First-principles data

formula & symmetry & functional & remark & ΘCW [K] & experiment \\
\hline
pentlandite Co8FeS8 & - & r²SCAN & - & -13 & - \\
Cr2AlB2 & Cmmm & r²SCAN & With all its spins parallel, the crystal lies 4.6 meV per spin above this order in r2SCAN, which is far more than in the model. So its spins don't follow the model, and none of these values can be relied on & 198 & - \\
Bi4MnTe7 & C2/m & r²SCAN+rVV10 & - & -88 & - \\
Li3Mg2RuO6 & C2/m & r²SCAN & - & -106 & Li3Mg2RuO6 (ordered NaCl type, Fddd): Curie-Weiss temperature = -109 K (Curie-Weiss law above 100 K) \\
SrFe(TeO3)2 & C2/c & r²SCAN+U & - & -25 & - \\
FeGe2O4 & P4122 & r²SCAN+U & - & 19 & - \\
V5O12 & C2 & r²SCAN+U & - & -13 & - \\
K4RuO4 & I4/m & r²SCAN & - & -15 & - \\
Sc6PdIn5 & Cmmm & r²SCAN & - & 108 & - \\
Sr2GdRuO6 & I4/m & r²SCAN & - & -122 & - \\
CrMnRu & Imma & r²SCAN & - & -1400 & - \\
Ca3Cr3(PO4)4 & P-1 & r²SCAN+U & - & -55 & - \\